Calculated properties

## Ge37Si18Se45 glass (at.%)
r²SCAN+rVV10 results
remark: a learned potential made the glass
mean Born charge (Ge): 1.01 e
mean Born charge (Se): -1.64 e
mean Born charge (Si): 1.99 e

## Y3ScO6 in #206, Ni at the Sc position (NiSc)
r²SCAN with HSE06 band edges results
emission width at 300 K (electron capture at charge 0): 0.70 eV

## MgO in Fm-3m, Al on Mg's site next to interstitial H
DFT-HSE06 results
net spin moment (charge +2): 0 μB
net spin moment (charge 0): 0 μB

## Ba4Ti3O10 in #42, Ho at the Ba position (HoBa), direct coordinates 0 0.07 0, Wyckoff symbol 8c
DFT-HSE06 results
remark: further charges may be stable; 4f levels left out
transition level above valence band (+1/0): 3.64 eV
transition level below conduction band (+1/0): 0.20 eV

## Cs2InH5 in P4/mmm, +1% uniaxial strain along [110]
DFT-HSE06 results
calculated band gap: 2.5 eV

## AcLuS3 in #63, lattice parameters set to AcLuSe3 values
DFT-HSE06 results
calculated smallest direct gap: 2.534 eV

## junction between ZnTe and Cd0.75Mg0.25S0.5625Se0.4375 on a (001) Cd0.75Mg0.25S0.5625Se0.4375 substrate
HSE06+SOC results
electron barrier from the first layer into the second: -1.25 eV
hole barrier from the first layer into the second: 1.42 eV
calculated first layer's gap: 2.02 eV
calculated second layer's gap: 2.19 eV

## TlBaIO6 in #163
DFT-r2SCAN results
r2SCAN gap without the coupling: 2.22 eV

## Mo4(P4O13)(PO4)(P2O7) in #2
DFT-HSE06 results
calculated least direct gap: 1.19 eV

## ZrIr2In7 in #139
DFT-r2SCAN results
formation energy: -0.3 eV per atom

## Co2NiCuIn4 in #25
DFT-r2SCAN results
remark: doubtful: it includes the strain energy of another functional's geometry
formation energy: 0.1 eV per atom

## MgLaAg2Hg2 in P-3m1
DFT-PBEsol results
elastic constant C33: 77.44 GPa
elastic constant C44: 3.42 GPa
Poisson's ratio (Hill average): 0.443

## ordered K2.5Na0.5Ni2O4 in #8, temperature: 300
Boltzmann equation in PET-OMat, on a structure that the potential relaxed and DFT didn't results
share of the lattice thermal conductivity that is tunnelling between modes at 300 K by the Boltzmann equation in a learned potential: 37.66 %
share of the heat-carrying phonons' scattering that is by four-phonon collisions at 300 K by the Boltzmann equation in a learned potential: 17.8 %
free path beyond which half of the heat is carried at 300 K by the Boltzmann equation in a learned potential: 2.1 nm
lattice thermal conductivity along a at 300 K by the Boltzmann equation in a learned potential: 0.52 W/(m K)
lattice thermal conductivity along b at 300 K by the Boltzmann equation in a learned potential: 1.11 W/(m K)
lattice thermal conductivity along c at 300 K by the Boltzmann equation in a learned potential: 2.32 W/(m K)

## CsCN5 in #14
DFT-r2SCAN results
bulk modulus: 20 GPa

## Cs2LiEuCl6 in #225
r²SCAN+rVV10 results
mean Bader basin volume (Cs): 36.8 Å³
mean Bader basin volume (Li): 3.7 Å³
mean Bader basin volume (Eu): 16.5 Å³
mean Bader basin volume (Cl): 32.0 Å³

## MgCrV(PO4)2F2 in #2
DFT-HSE06 results
remark: without scattering by spins
lattice thermal conductivity along a at 300 K by the Boltzmann equation in HSE06: 7.80 W/(m K)
lattice thermal conductivity along b at 300 K by the Boltzmann equation in HSE06: 11.81 W/(m K)
lattice thermal conductivity along c at 300 K by the Boltzmann equation in HSE06: 7.77 W/(m K)
mean lattice thermal conductivity with one isotope of each element at 300 K by the Boltzmann equation in HSE06: 8.72 W/(m K)
lattice thermal conductivity in its best direction at 300 K by the Boltzmann equation in HSE06: 11.83 W/(m K)